DFT results

cubic Tl₂AgScF₆ [#225] was studied in r²SCAN+rVV10, where its formation energy equals -2.7 eV per atom.
Within GGA-PBEsol, HfTi2B6 [R-3m] is found to have a formation energy of -1.1 eV per atom.
Th2TiIr3Al8 [Cmcm] was studied in r²SCAN, where its formation energy equals -0.8 eV per atom.
Within r²SCAN, Ca3Cu4Cd4 [I-43m] is found to have a formation energy of -0.2 eV per atom.
Within rev-vdW-DF2, triclinic (S₆)(NH₃) [#1] is found to have a formation energy of -0.1 eV per atom.
Within HSE, chalcopyrite-type CuPN₂ is found to have a formation energy of -0.3 eV per atom.
Within r²SCAN, Y2Ru2O7 [Fd-3m] is found to have a formation energy of -2.5 eV per atom.
Within r²SCAN, Mn18Al19Si17 [P4mm] is found to have a formation energy of -0.3 eV per atom.